First-principles data

Within HSE06 + SOC, ordered InAs0.5P0.5 (I-42d) is found to have an intrinsic σ/τ at 600 K of 0.00065 ×10¹⁸ per Ω m s and an intrinsic σ/τ at 900 K of 0.021 ×10¹⁸ per Ω m s.
Within r2SCAN + SOC, RuAsP (Pmn21) (remark: The undoped crystal's own electrons and holes change the coefficient by 10 μV/K or more up to 10¹⁸ per cm³ at 600 K and up to 10¹⁹ at 900 K, and the second set's often at heavier doping and lower temperature too. Those values hang on the gap, and on giving electrons and holes the same relaxation time. r2SCAN usually makes a gap too narrow. HSE06 gives these bands a gap of 0.98 eV) is found to have an intrinsic a-axis conductivity per unit relaxation time (σ_a/τ) at T = 300 K of 3.6e-05 ×10¹⁸ per Ω m s, an intrinsic a-axis conductivity per unit relaxation time (σ_a/τ) at T = 600 K of 0.033 ×10¹⁸ per Ω m s, an intrinsic a-axis conductivity per unit relaxation time (σ_a/τ) at T = 900 K of 0.45 ×10¹⁸ per Ω m s, a σ_bb/τ at zero doping and T = 300 K of 3.8e-05 ×10¹⁸ per Ω m s, a σ_bb/τ at zero doping and T = 600 K of 0.037 ×10¹⁸ per Ω m s and a σ_bb/τ at zero doping and T = 900 K of 0.49 ×10¹⁸ per Ω m s.
HfGa2 (I4_1/amd) was studied in HSE06 + SOC, where its intrinsic σ/τ at 300 K equals 370 ×10¹⁸ per Ω m s, its intrinsic σ/τ at 600 K equals 370 ×10¹⁸ per Ω m s and its intrinsic σ/τ at 900 K equals 370 ×10¹⁸ per Ω m s.
Within r2SCAN + SOC, Cu3NbSeS3 (R3m) is found to have an intrinsic σ/τ at 900 K of 0.00032 ×10¹⁸ per Ω m s.
Ga2MoO6 (P4_2/mnm) was studied in r2SCAN + SOC (remark: The undoped crystal's own electrons and holes change the coefficient by 10 μV/K or more up to 10¹⁸ per cm³ at 900 K, and the second set's often at heavier doping and lower temperature too. Those values hang on the gap, and on giving electrons and holes the same relaxation time. r2SCAN usually makes a gap too narrow. HSE06 gives these bands a gap of 2.00 eV), where its intrinsic σ/τ at 600 K equals 0.00030 ×10¹⁸ per Ω m s and its intrinsic σ/τ at 900 K equals 0.014 ×10¹⁸ per Ω m s.
Within HSE06 + SOC, SrCaZnN2 (I4mm) is found to have an intrinsic a-axis conductivity per unit relaxation time (σ_a/τ) at T = 900 K of 0.00034 ×10¹⁸ per Ω m s and an undoped conductivity σ along lattice vector c divided by scattering time τ at 900 K of 0.00017 ×10¹⁸ per Ω m s.
CuInSeS (Cc) was studied in r2SCAN + SOC (remark: The undoped crystal's own electrons and holes change the coefficient by 10 μV/K or more up to 10¹⁸ per cm³ at 300 K, up to 10¹⁹ at 600 K and up to 10²⁰ at 900 K, and the second set's often at heavier doping and lower temperature too. Those values, of which some even have their sign reversed, hang on the gap, and on giving electrons and holes the same relaxation time. r2SCAN usually makes a gap too narrow. HSE06 gives these bands a gap of 1.00 eV), where its undoped electrical conductivity over relaxation time along the best-conducting direction at 300 K equals 0.017 ×10¹⁸ per Ω m s, its undoped electrical conductivity over relaxation time along the best-conducting direction at 600 K equals 0.44 ×10¹⁸ per Ω m s, its undoped electrical conductivity over relaxation time along the best-conducting direction at 900 K equals 1.5 ×10¹⁸ per Ω m s, its undoped electrical conductivity over relaxation time along the second principal axis at 300 K equals 0.016 ×10¹⁸ per Ω m s, its undoped electrical conductivity over relaxation time along the second principal axis at 600 K equals 0.42 ×10¹⁸ per Ω m s and its undoped electrical conductivity over relaxation time along the second principal axis at 900 K equals 1.5 ×10¹⁸ per Ω m s.
Within r2SCAN + SOC, Hg2CdSe3 (Cc) (remark: The undoped crystal's own electrons and holes change the coefficient by 10 μV/K or more up to 10¹⁹ per cm³ at 300 K, up to 10²⁰ at 600 K and up to 10²⁰ at 900 K, and the second set's often at heavier doping and lower temperature too. Those values, of which some even have their sign reversed, hang on the gap, and on giving electrons and holes the same relaxation time. r2SCAN can close a real gap) is found to have an undoped electrical conductivity over relaxation time along the best-conducting direction at 300 K of 0.59 ×10¹⁸ per Ω m s, an undoped electrical conductivity over relaxation time along the best-conducting direction at 600 K of 1.6 ×10¹⁸ per Ω m s, an undoped electrical conductivity over relaxation time along the best-conducting direction at 900 K of 2.9 ×10¹⁸ per Ω m s, an undoped electrical conductivity over relaxation time along the second principal axis at 300 K of 0.58 ×10¹⁸ per Ω m s, an undoped electrical conductivity over relaxation time along the second principal axis at 600 K of 1.5 ×10¹⁸ per Ω m s and an undoped electrical conductivity over relaxation time along the second principal axis at 900 K of 2.8 ×10¹⁸ per Ω m s.
Within HSE06 + SOC, Y3Ag3TiS8 (R-3m) is found to have an intrinsic σ/τ at 900 K of 0.00071 ×10¹⁸ per Ω m s.
Ca4BiAsO (I4mm) was studied in r2SCAN + SOC, where its intrinsic σ/τ at 600 K equals 0.00012 ×10¹⁸ per Ω m s and its intrinsic σ/τ at 900 K equals 0.0066 ×10¹⁸ per Ω m s.
ordered AuSe0.5S0.5 (Cm) was studied in r2SCAN + SOC (remark: The undoped crystal's own electrons and holes change the coefficient by 10 μV/K or more up to 10¹⁸ per cm³ at 300 K, up to 10¹⁹ at 600 K and up to 10²⁰ at 900 K, and the second set's often at heavier doping and lower temperature too. Those values, of which some even have their sign reversed, hang on the gap, and on giving electrons and holes the same relaxation time. r2SCAN usually makes a gap too narrow. HSE06 gives these bands a gap of 0.55 eV), where its undoped electrical conductivity over relaxation time along the third principal axis at 300 K equals 0.0091 ×10¹⁸ per Ω m s, its undoped electrical conductivity over relaxation time along the third principal axis at 600 K equals 0.29 ×10¹⁸ per Ω m s and its undoped electrical conductivity over relaxation time along the third principal axis at 900 K equals 1.2 ×10¹⁸ per Ω m s.
Within r2SCAN + SOC, AgCdInS3 (Cm) (remark: The undoped crystal's own electrons and holes change the coefficient by 10 μV/K or more up to 10¹⁸ per cm³ at 600 K and up to 10¹⁹ at 900 K, and the second set's often at heavier doping and lower temperature too. Those values, of which some even have their sign reversed, hang on the gap, and on giving electrons and holes the same relaxation time. r2SCAN usually makes a gap too narrow. HSE06 gives these bands a gap of 1.25 eV) is found to have an intrinsic σ/τ at 600 K of 0.018 ×10¹⁸ per Ω m s and an intrinsic σ/τ at 900 K of 0.21 ×10¹⁸ per Ω m s.